DFT results

crystal & space group & method & result \\
\hline
ordered In0.6Ga0.4As & #119 & GGA-PBEsol & volume of the unit cell (20 atoms) 518.2 Å³ \\
Ca4RhAg3 & #166 & PET-OMAD-S (machine-learned potential) & volume of the unit cell (hexagonal axes) 543.7 Å³; number of atoms in the cell 24; volume per atom 22.66 Å³ \\
BaZnP2O7 & #2 & DFT-LDA & volume of the unit cell 272.8 Å³; number of formula units Z 2 \\
ZnGa2Sn2S8 & #81 & r²SCAN+rVV10 & volume of the unit cell (Z = 1) 301.5 Å³; volume per atom 23.19 Å³ \\
MgGeN2 & #166 & GGA-PBEsol & volume of the unit cell (hexagonal axes, Z = 3) 113.4 Å³; volume per atom 9.454 Å³ \\
ScTi2ZnAl6 & Cmmm & r²SCAN & volume of the unit cell 322.0 Å³; number of atoms in the cell 20 \\
Te & #69 & r²SCAN+D3(BJ) & volume of the unit cell 247.1 Å³; number of atoms in the cell 8 \\
Cd2PI & #160 & PBE+D3(BJ) & volume of the unit cell (hexagonal axes, Z = 3) 373.3 Å³ \\
Cd4ZnTe5 & I-4m2 & N12 & volume of the unit cell 666.3 Å³; number of formula units Z 2 \\
La3NbS5 & #62 & r²SCAN+rVV10 & volume of the unit cell 792.7 Å³; number of formula units Z 4 \\
scheelite-type CaMoO4 & - & r²SCAN & volume of the unit cell 310.8 Å³; number of formula units Z 4; volume per atom 12.95 Å³ \\
CaAg6Sn2 & P4/mmm & r²SCAN & volume of the unit cell 193.2 Å³; number of formula units Z 1 \\